DFT results

- AlWCa2 in P2/m: r2SCAN total magnetization 0.02 μB per formula unit
- Hg3PtPd2Ra3 in P-62m: r2SCAN total magnetization 0.00 μB per formula unit
- AcTlS2 in R-3m: r2SCAN+rVV10 total magnetization 0.00 μB per formula unit
- ThTe4 in I422: r2SCAN+rVV10 total magnetization 0.00 μB per formula unit
- SnZr2Cr2O12 in Pbcn: r2SCAN total magnetization 0.00 μB per formula unit
- Cu3TeI in P21: r2SCAN+rVV10 total magnetization 0.00 μB per formula unit
- SnSc6Si2 in Immm: r2SCAN total magnetization 0.00 μB per formula unit
- Mn2SeSO8 in Amm2: LDA+U (remark: another spin order may be lower) total magnetization 10.00 μB per formula unit